| Crystal | Space group | System | Method | Computed energy gap [eV] |
|---|---|---|---|---|
| LaPtRhGe2 | P4/nmm | (100) surface, 8.5 Å film | HSE06 hybrid DFT | 0.00 |